| compound | symmetry | system | functional | remark | result | observed |
|---|---|---|---|---|---|---|
| BaCaAg₂ | No. 123 | - | DFT (r2SCAN) | - | mean Ba Bader volume 30.4 Å^3; mean Ca Bader volume 15.2 Å^3; mean Ag Bader volume 35.8 Å^3 | - |
| CeSe₂Br₂ | No. 12 | - | r2SCAN+rVV10 | - | formation energy from the elements -1.49 eV/atom | - |
| Ti(SeO3)2 | P21/c | Nb on Ti's site | r2SCAN with HSE06 band edges | further charges may be stable | number of unpaired spins in charge state +1 0.00; number of unpaired spins in charge state 0 1 | - |
| MnTe₅ | No. 10 | - | DFT (r2SCAN) | - | density of states N(E) averaged over approximately EF ± 0.4 eV 0.308 states/eV per atom; largest single-site spin moment (m_max) 4.258 Bohr magnetons | - |
| TiBO3 | C2/c | - | r2SCAN+U | - | high-frequency edge of the phonon DOS 1380 cm-1; frequency of the uppermost LO branch as q → 0 1380 cm-1; first moment of the normalized phonon density of states 542 cm-1; first-moment Debye temperature 1040 K; largest gap in the phonon spectrum 254 cm-1; zero-point vibrational energy 100.8 meV/atom | - |
| melt-quenched amorphous Si₀.₈₆Mg₀.₁₄O₁.₈₆ | - | - | r2SCAN+rVV10 | a learned potential made the glass | density 2.32 g/cm^3 | - |
| Cu₂ZnO₄ | No. 227 | (111) slab, outermost layer half a plane of Cu, subsurface O | DFT (r2SCAN) | - | E_surf 1.87 J m-2 | - |
| La3Cu3Sb4 | I-43d | holes | HSE06 + spin-orbit coupling | - | S at carrier concentration 1e+18 cm⁻³ and T = 600 K 23 uV/K; S at carrier concentration 1e+19 cm⁻³ and T = 600 K 388 uV/K; S at carrier concentration 1e+20 cm⁻³ and T = 600 K 228 uV/K; S at carrier concentration 1e+21 cm⁻³ and T = 600 K 78 uV/K | - |
| ZnAl2GeSb4 | I-42m | (001) surface | DFT (r2SCAN) | may be polar | E_surf 0.67 J m-2 | - |
| LaZnSn | P63/mmc | holes | HSE06 + spin-orbit coupling | - | S at carrier concentration 1e+18 cm⁻³ and T = 300 K -17 uV/K; S at carrier concentration 1e+19 cm⁻³ and T = 300 K -17 uV/K; S at carrier concentration 1e+20 cm⁻³ and T = 300 K -18 uV/K | - |
| C₂₀H₁₆Cl₂N₂O₄Zn₂ | No. 2 | - | r2SCAN+rVV10 | - | energy above hull (E_hull) 171 meV/atom; E_coh per atom 5.08 eV/atom; density 1.90 g/cm^3 | - |
| Ni(NH₂SO₃)₂·4H₂O | No. 2 | - | hybrid DFT (HSE06) | - | computed smallest direct band-gap energy Eg,dir 6.50 eV | - |
| simmonsite (Na₂LiAlF₆) | - | (102̄) slab | r2SCAN+rVV10 | - | VBM depth below vacuum 7.54 eV | - |
| MgTi₂Ga₂ | No. 127 | - | DFT (r2SCAN) | - | absorption cross section per particle volume (C_abs/V) for a small sphere immersed in water, 400 to 700 nm 18 μm²/μm³; absorption cross section per particle volume (C_abs/V) for a small sphere immersed in water, 700 to 1350 nm 4.6 μm²/μm³ | - |
| PrV₂O₆(IO₃) | No. 57 | calculated at 300 K | DFT (r2SCAN) | - | lattice heat conductivity 2.0 W/m-K; κ_lat without phonon-isotope scattering 2.0 W/m-K; κ_lat (grain size 100 nm) 1.8 W/m-K; phonon thermal diffusivity 0.94 mm²/s; isochoric volumetric heat capacity 2.16 MJ/(m³ K); mode-heat-capacity-weighted average anharmonic linewidth as a percentage of frequency 2.8 | - |
| InSe (indium monoselenide) | No. 139 | - | hybrid DFT (HSE06) | - | computed bandgap energy 0.08 eV | InSe (γ, R3m): band gap = 1.29 eV |